| crystal | symmetry | system | method | remark | result |
|---|---|---|---|---|---|
| AuInS2 | R-3m | - | DFT (r2SCAN) | - | mean atomic volume 24 Å3/atom |
| ScTaRuIr | F4̄3m | - | DFT (r2SCAN) | - | perceptual lightness L* 74; CIELAB a* 1; CIELAB yellow-blue coordinate b* -1; chroma in the CIE L*a*b* colour space 1 |
| La₂ZnNiO₆ | R3̄ | - | r2SCAN+U | - | phonon free energy at 50 K 59 meV per atom; phonon free energy at 100 K 57 meV per atom; phonon free energy at 200 K 46 meV per atom; phonon free energy at 298 K 28 meV per atom; phonon free energy at 600 K -66 meV per atom; phonon free energy at 1000 K -247 meV per atom |
| pyrite-type lead dioxide | Pa3̄ | - | DFT (r2SCAN) | - | C11 231 GPa; C12 127 GPa; C44 75.1 GPa |
| Gd₂NF₃ | Ibam | - | DFT (r2SCAN) | - | antiferromagnetic transition temperature 4.1 K; T_MF 9.0 K; Θ_CW -10 K; magnon bandwidth 0.60 meV; largest spin-wave velocity 0.19 km s⁻¹; lowest spin-wave speed c_min 0.12 km s⁻¹ |
| AgBiCo₂F₈ | Cmmm | - | r2SCAN+U | - | ⟨V_Bader⟩(Ag) 18.9 Å^3; ⟨V_Bader⟩(Bi) 17.2 Å^3; ⟨V_Bader⟩(Co) 9.8 Å^3; ⟨V_Bader⟩(F) 14.9 Å^3 |
| plutonium monosulfide | R3̄m | - | DFT (r2SCAN) | - | interband imaginary permittivity ε″ at 3 eV 5.6; interband imaginary permittivity ε″ at 5 eV 4.8 |
| Rb₂CsTcO₄ | I4̄ | - | r2SCAN+D3(BJ) | - | min. optical phonon freq. at Γ (imag. as negative) 49.57 cm^-1; mean high-frequency relative permittivity 3.161; direction-averaged n(0) 1.778 |
| Pt₂AgZn | P4/mmm | - | DFT (r2SCAN) | - | modulus of rigidity 56.5 GPa; Young's modulus 153 GPa; Poisson ratio 0.36; density 15.4 g cm⁻³; modulus of hydrostatic compression 180 GPa; universal anisotropy index A^U 0.83 |
| MnGaSe₃ | Pnma | - | DFT (r2SCAN) | - | ⟨V_Bader⟩(Mn) 11.5 Å^3; ⟨V_Bader⟩(Ga) 14.5 Å^3; ⟨V_Bader⟩(Se) 31.9 Å^3 |
| ordered CdSe₀.₂₅S₀.₇₅ | Pmn2₁ | small electron polaron | r2SCAN+rVV10 | no self-trapped carrier was found | stabilisation energy of the self-trapped state 0.00 eV |
| LaCoGe3 | I4mm | - | revTPSS | - | Co spin magnetic moment m_s 0.00 μB |
| CsPaV₂O₇ | P4/mmm | - | r2SCAN shifted to the HSE06 gap | - | refractive index perpendicular to the c axis at 589 nm 2.44; refractive index at 589 nm for light polarized along c 2.47 |
| Pb₃Bi₂Se₆ | R3̄m | - | rVV10 | - | min. optical phonon freq. at Γ (imag. as negative) 22.09 cm^-1 |
| CuZn2Al | Pmmn | - | DFT (r2SCAN) | - | interband imaginary permittivity ε″ at 3 eV 18; interband imaginary permittivity ε″ at 5 eV 4.6 |
| Ag₆AuGe | Amm2 | - | DFT (r2SCAN) | - | germanium 4p occupation number per atom 3.2; normalized first moment of the occupied Ge 4p projected density of states about E_F -3.50 eV |